First-principles data

monoclinic Bi2Ge3S6 [C2/m] | DFT (r2SCAN) | Bi 6s PDOS per atom integrated over occupied states 1.9 | DOS-weighted average of E − E_VBM over occupied Bi 6s states -10.74 eV | Bi 6p PDOS per atom integrated over occupied states 2.2 | Ge 4s PDOS per atom integrated over occupied states 1.9 | DOS-weighted average of E − E_VBM over occupied Ge 4s states -6.92 eV | Ge 4p PDOS per atom integrated over occupied states 1.8
CsCl-type CaHg [Pm-3m] | DFT (r2SCAN) | net magnetic moment μ 0.00 Bohr magnetons per atom
orthorhombic Nb5Ga [Cmmm] | DFT (r2SCAN) (remark: metallic, and in good metals electrons carry most of the heat) | K/μ 3.16 | longitudinal speed of sound 5.36 km/s | S-wave velocity VS 2.53 km/s | average speed of sound 2.85 km/s | Debye characteristic temperature 326 K | κL,min 0.86 W/mK
InAlP (31.25% In)/In0.4375Al0.5Ga0.0625P, pseudomorphic on In0.3125Al0.6875P(001) | HSE06+SOC | conduction band discontinuity ΔEc (positive if higher in In0.4375Al0.5Ga0.0625P) 0.107 eV | valence band discontinuity ΔEv (positive if higher in In0.3125Al0.6875P) -0.103 eV | computed Eg(In0.3125Al0.6875P) 2.186 eV | computed Eg(In0.4375Al0.5Ga0.0625P) 2.190 eV
monoclinic Sr2Pd6InSi [C2/m] | DFT (r2SCAN) | mean atoms-in-molecules (AIM) basin volume for Sr 20.0 Å3 | mean atoms-in-molecules (AIM) basin volume for Pd 23.4 Å3 | mean atoms-in-molecules (AIM) basin volume for In 22.2 Å3 | mean atoms-in-molecules (AIM) basin volume for Si 12.6 Å3
monoclinic Tl2CrO4 [C2/m] | DFT (r2SCAN) | CBM effective mass 2.40 m_e
In(101) on top of hexagonal BN(0001) | r2SCAN+rVV10 (remark: this method failed a lab check: work of separation) | work of separation 0.335 J/m^2
Si3N [P6322] | hybrid DFT (HSE06) | volume 12.1 Å3/atom
rhombohedral Mg2Pd4BiSb [R-3m] | DFT (r2SCAN) | 400–700 nm absorption cross section per volume of a sphere in water in the small-particle limit 15 μm²/μm³ | 700–1350 nm absorption cross section per volume of a sphere in water in the small-particle limit 8.6 μm²/μm³
a-In6As34Se60 (at.%) | r2SCAN+rVV10 (remark: a learned potential made the glass; this method failed its lab check; its conductivities tend to be low) | Allen-Feldman thermal conductivity at 300 K 0.149 W/mK | α(300 K) 0.110 mm²/s
orthorhombic Nb3WMo3 [Fmm2], -1.5% [010] uniaxial strain | MACE-MPA-0 (machine-learned potential) | strain-induced change in total energy 2.418 meV per atom | σ (uniaxial, tension positive) -3.082 GPa
tetragonal La2Ta2O5Se2 [I4/mmm] | DFT (r2SCAN) | total spin magnetization with SOC 0.00 μB per formula unit
orthorhombic Cu7PtIn [Imm2] | LAK (remark: doubtful: it includes the strain energy of another functional's geometry) | ΔHf -0.06 eV/atom
tetragonal KCuMoS4 [I-4] | DFT (r2SCAN) | calculated density 3.10 g/cm3 | energy relative to competing phases 11 meV per atom | energy of cohesion 4.01 eV/atom
half-Heusler TiPtSn [F-43m] | hybrid DFT (HSE06) | net magnetic moment μ 0.00 Bohr magnetons per atom
PbSe(110) on top of cubic ZnS(110) | r2SCAN+rVV10 | work of separation 0.370 J/m^2 | shortest interatomic distance across the interface 2.50 angstrom | interface dipole -0.924 eV